First-principles data

When Sr2PtIn [#38] is calculated with r2SCAN meta-GGA, the cell volume (8 atoms) is 250.5 Å³. When IrPt [#166] is calculated with DFT (PBEsol), the cell volume (hexagonal axes) is 87.22 Å³, the number of atoms in the cell is 6 and the volume per atom is 14.54 Å³. When Ba2IrNiO6 [#225] is calculated with r2SCAN meta-GGA, the cell volume V is 518.8 Å³ and the number of atoms in the cell is 40. We ran DFT (PBEsol) on MgAl3GeN5 [#4] and found that its volume of the conventional unit cell is 438.4 Å³, its number of atoms in the cell is 40 and its volume per atom is 10.96 Å³.